Computed values

HSE06 predicts that selenium on the arsenic site in GaAs has a μ_spin(q = +1) of 0 Bohr magnetons. HSE06 predicts that a defect pair of calcium on the hafnium site and indium on the hafnium site in monoclinic HfO2 (P2_1/c) (remark: the host may rearrange around Ca_Hf–In_Hf(-1)) has a μ_spin(q = -1) of 0 Bohr magnetons. HSE06 gives a defect pair of fluorine at an interstitial site and fluorine at an interstitial site in bixbyite In2O3 (Ia-3) (remark: F_i–F_i(+1) can rearrange into a lower defect; F_i–F_i can rearrange into a lower defect; another spin is within 0.1 eV) a μ_spin(q = +1) of 1 Bohr magnetons. HSE06 gives Sr on La's site next to a vacancy of La in hexagonal La2O3 (P-3m1) a μ_spin(q = -4) of 0 Bohr magnetons. HSE06 predicts that a fluorine interstitial in CaF2 (Fm-3m) (remark: the host may rearrange around F_i(+1); another spin is within 0.1 eV) has a μ_spin(q = +1) of 0 Bohr magnetons. HSE06 gives a defect pair of indium on the zinc site and nitrogen on the oxygen site in ZnO a μ_spin(q = +1) of 1 Bohr magnetons and a μ_spin(q = 0) of 0 Bohr magnetons. HSE06 predicts that Cd on Ga's site next to In on Ga's site in wurtzite GaN (P63mc) has a μ_spin(q = +1) of 2 Bohr magnetons, a μ_spin(q = 0) of 1 Bohr magnetons and a μ_spin(q = -1) of 0 Bohr magnetons. HSE06 predicts that a defect pair of aluminum on the magnesium site and nitrogen on the oxygen site in MgO (remark: Al_Mg–N_O(+4) may not be converged) has a μ_spin(q = +4) of 0 Bohr magnetons.